[r2SCAN meta-GGA] Lu2Zn2O5 (space group Pnma): unit cell volume = 437.0 Å³, number of formula units Z = 4
[DFT (PBEsol)] monoclinic cadmium germanium phosphide (space group Cm): unit cell volume (8 atoms) = 182.1 Å³
[r²SCAN+rVV10] triclinic C8H7ClO2Ru (space group P-1): unit cell volume (38 atoms) = 431.3 Å³
[SevenNet-0+D3(BJ) (machine-learned potential)] tetragonal MgHg4Se4Te (space group I-4m2): unit cell volume (20 atoms) = 597.6 Å³
[r2SCAN meta-GGA] trigonal CsPdCr2O8 (space group P-3): cell volume V = 196.3 Å³, number of atoms in the cell = 12, volume per atom = 16.36 Å³
[r²SCAN+rVV10] tetragonal ThSnAs (space group P4/nmm): unit cell volume (6 atoms) = 156.6 Å³
[r2SCAN meta-GGA] tetragonal Y2BiO2 (space group I4/mmm): cell volume (10 atoms) = 201.7 Å³
[N12] tetragonal ZrAu (space group P4/nmm): volume of the conventional unit cell (4 atoms) = 78.18 Å³, volume per atom = 19.55 Å³
[r2SCAN meta-GGA] ZrV2Mn (space group Immm): unit-cell volume (8 atoms) = 117.6 Å³
[DFT (PBE)] monoclinic Mg3CdZn2Te6 (space group Pm): unit cell volume (Z = 1) = 397.3 Å³, volume per atom = 33.10 Å³
[r²SCAN+rVV10] triclinic Cu4Bi2O (space group P-1): conventional cell volume (77 atoms) = 1352 Å³, volume per atom = 17.56 Å³
[EAM (force field)] Ta5W (space group P-1): volume of the unit cell (Z = 1) = 105.5 Å³, volume per atom = 17.58 Å³